Calculated properties

With GGA-PBEsol, we obtain for HfO2 (space group P42/nmc) a unit cell volume of 65.38 Å³, a number of formula units Z of 2 and a volume per atom of 10.90 Å³.